First-principles data

Task: estimate the r²SCAN+D3(BJ) result for tetragonal Ti4Nb3 in I4/mmm, tetragonal.
Answer: cell volume V 239.5 Å³ and number of formula units Z 2

Task: estimate the PET-OMAD-S (machine-learned potential) result for triclinic Au2Ag4Sn3 in P-1, triclinic.
Answer: cell volume V 176.6 Å³, number of atoms in the cell 9 and volume per atom 19.62 Å³

Task: estimate the r²SCAN result for orthorhombic MgNiIn2 in Cmcm, orthorhombic.
Answer: cell volume V (16 atoms) 306.2 Å³

Q: What does r²SCAN give for NaCl-type caesium fluoride?
A: The cell volume V is 217.1 Å³ and the number of atoms in the cell is 8.

Q: What does r²SCAN+rVV10 give for rhombohedral Li5InSn in R3m, rhombohedral?
A: The cell volume V (hexagonal axes) is 378.4 Å³ and the number of formula units Z is 3.

Q: What does r²SCAN give for rhombohedral Sr2Ni5Ge3 in R-3m, rhombohedral?
A: The cell volume V (hexagonal axes, Z = 3) is 526.8 Å³.

Q: What does optB88-vdW give for monoclinic ZrTiI5Br in Cm, monoclinic?
A: The cell volume V is 574.5 Å³ and the number of formula units Z is 2.

Task: estimate the r²SCAN result for Pt3Al in Pm-3m.
Answer: cell volume V 58.91 Å³, number of atoms in the cell 4 and volume per atom 14.73 Å³